Computed values

Formula	Space group	System	Functional	Electronic specific heat coefficient [mJ/(mol K²)]
PtRhTaZn	I4̄m2, tetragonal	-	PBEsol+DMFT	3.188
CoNi	P4/mmm, tetragonal	3 + 3 superlattice	PBEsol+DMFT	26.22
AlNNiO	P4/nmm, tetragonal	(100)-oriented surface, 7.1 Å film	PBEsol+DMFT	6.688
C₄HfMoNb₂	C2/m, monoclinic	(010)-oriented surface, 4.7 Å film	PBEsol+DMFT	18.624
CTa₂V	P6₃/mmc, hexagonal	-	PBEsol+DMFT	15.172
AlFe	Pnma, orthorhombic	-	PBEsol+DMFT	28.38
CrPdPtRh	P4mm, tetragonal	-3% biaxial strain in the (100) plane	PBEsol+DMFT	13.920
CoPt3Si8	Pm-3m	-	PBEsol+DMFT	4.50
CCr₂N	Pmma, orthorhombic	-	PBEsol+DMFT	6.708
ordered VSi₀.₇₅Ge₀.₂₅S	I4̄2m, tetragonal	-	PBEsol+DMFT	7.197
Al₃Co₃Ni₂Ti₂	P4mm, tetragonal	+4.5% uniaxial strain along [100]	PBEsol+DMFT	24.61
AsAuN₂V₄	P6̄m2, hexagonal	(112̄0)-oriented surface, 4.5 Å film	PBEsol+DMFT	25.056
HfNbRuZn	I4/mmm, tetragonal	-	PBEsol+DMFT	7.532
NbS₂Se₂Sn	P3̄m1, trigonal	-0.5% biaxial strain in the (0001) plane	PBEsol+DMFT	6.558
Ga₄Nb₃	Immm, orthorhombic	-	PBEsol+DMFT	7.861
MoNbP₄Ta₂	P3m1, trigonal	-	PBEsol+DMFT	6.376